Q: What does DFT-PBEsol give for Al1 In1 N2 Ti4 [P-6m2]?
A: The conventional cell volume is 107.6 Å³ and the number of formula units Z is 1.